a-Al0.72Si0.28O1.64 / HSE06 hybrid DFT (remark: a learned potential made the glass) / theoretical E_g including tail states 5.497 eV
amorphous strontium silicon tantalum oxynitride (Si/(Sr+Si+Ta) = 0.37, Ta/(Sr+Si+Ta) = 0.05, N/(N+O) = 0.34) / HSE06 hybrid DFT (remark: a learned potential made the glass) / theoretical E_g including tail states 3.403 eV
a-Si0.5La0.3Ta0.2O1.95 / HSE06 hybrid DFT (remark: a learned potential made the glass) / theoretical E_g including tail states 5.312 eV